Computed values

formula & space group & system & functional & remark & net spin moment [μB per atom] & measured \\
\hline
Ga2InPt3 & #191 & - & DFT (PBEsol) & - & 0.00 & - \\
YMoGa & P4/nmm & - & hybrid DFT (HSE06) & - & 0.21 & - \\
Ni2Co2PdPt & #44 & - & PBEsol+SOC & - & 0.91 & - \\
CaScIO6 & P-31c & - & DFT (r2SCAN) & - & 0.00 & - \\
CoNbSe2 & #115 & under biaxial strain of +3.6% in the (001) plane & r2SCAN+rVV10 & - & 0.13 & - \\
ZnCo3 & #225 & - & DFT (r2SCAN) & - & 1.30 & - \\
AlLa3Ge & #26 & - & DFT (PBEsol) & - & 0.00 & - \\
FeTaO4 (iron(III) tantalate) & #22 & - & hybrid DFT (HSE06) & - & 0.00 & - \\
LiPbTiF6 & Cc & - & r2SCAN+U & - & 0.11 & - \\
YCeO2S & #156 & - & DFT (r2SCAN) & - & 0.20 & - \\
Fe3Pt12Al & P4/mmm & +2.25% biaxial strain in the (001) plane & DFT (PBEsol) & - & 0.29 & - \\
MnPSe3 (manganese phosphorus triselenide) & #148 & - & r2SCAN0 & in its own antiferromagnetic order & 0.00 & - \\
IrHfGe & #62 & - & DFT (r2SCAN) & - & 0.00 & - \\
NiCo8Nb3 & #156 & at p = 12 GPa & DFT (PBEsol) & - & 0.10 & - \\
TiNiGe & P-6m2 & on the lattice of TiIrGe & OFR2 & doubtful & 0.00 & - \\
rhombohedral lanthanum ferrite & - & at p = 2.5 GPa & DFT (r2SCAN) & - & 0.97 & LaFeO3 (orthorhombic perovskite, Pnma) at ambient pressure: saturation moment per atom = 0.0088 μB (single crystal, in a saturating field, weak ferromagnetic moment of canted antiferromagnet, bulk) \\
ZrGeSb & #129 & - & DFT (PBEsol) & - & 0.00 & - \\
Mo3LaO6 & #2 & - & hybrid DFT (HSE06) & - & 0.00 & - \\
TaVS & P21/c & - & DFT (r2SCAN) & - & 0.00 & - \\
Ge2MnReO6 & Fm-3m & - & DFT (r2SCAN) & doubtful & 0.17 & - \\
GaLiGe & #186 & - & DFT (r2SCAN) & - & 0.00 & - \\
Ni12LaB6 & #36 & - & r2SCANh & - & 0.02 & - \\
AgBa2F6 & #64 & - & DFT (r2SCAN) & - & 0.11 & - \\
CoFeRhSe4 & P4122 & - & DFT (r2SCAN) & - & 0.00 & - \\
Sn2MnSbO8 & #65 & - & r2SCAN+U & - & 0.00 & - \\
YGeSi & #63 & - & rev-vdW-DF2 & - & 0.00 & - \\
RhPd3O6 & #65 & - & DFT (r2SCAN) & - & 0.00 & - \\
EuCuScSeS2 & Cmcm & - & DFT (r2SCAN) & - & 1.17 & - \\
AlCa2Ba & #123 & - & DFT (r2SCAN) & - & 0.00 & - \\
WO3 & Pnma & - & DFT (r2SCAN) & - & 0.00 & - \\
GeV3O9 & #90 & - & r2SCAN+U & - & 0.00 & - \\